CoAmO3 [C2/m] / r2SCAN+U shifted to the HSE06 gap / calculated absorption onset energy minus bandgap: 0.13 eV / lowest photon energy with direct absorption coefficient α_dir ≥ 10 μm⁻¹: 2.61 eV / absorption coefficient at 589 nm from direct transitions: 0.00 per μm / ideal PCE at 0.5 μm absorber thickness (direct transitions only): 10.4 %